Calculated properties

We ran hybrid DFT (HSE06) on monoclinic Ba₂MgSi₂O₇ and found that its cell volume is 718.6 Å³, its number of atoms in the cell is 48 and its volume per atom is 14.97 Å³.
When calcite-type GaBO3 (R-3c) is calculated with DFT (r2SCAN), the unit cell volume (hexagonal axes) is 258.3 Å³ and the number of atoms in the cell is 30.
We ran r2SCAN+SOC on ScPt6Cd (P4/mmm) and found that its cell volume is 126.9 Å³, its number of atoms in the cell is 8 and its volume per atom is 15.86 Å³.
We ran DFT (r2SCAN) on NaNiAs (P6₃/mmc) and found that its cell volume (Z = 2) is 116.2 Å³.
We ran DFT-PBEsol on Zr₄CN₃ (R3̄m) and found that its unit-cell volume (hexagonal axes, Z = 3) is 289.0 Å³.
When CaCoNiSn₂ (I4̄m2) is calculated with DFT (LDA), the volume of the conventional unit cell is 189.4 Å³ and the number of atoms in the cell is 10.
We ran DFT (r2SCAN) on LaNiSnSi (Cmcm) and found that its volume of the conventional unit cell is 332.5 Å³, its number of formula units Z is 4 and its volume per atom is 20.78 Å³.
When LiBiSCl₂ (Cmcm) is calculated with PBE+D3(BJ), the conventional cell volume is 426.8 Å³ and the number of formula units Z is 4.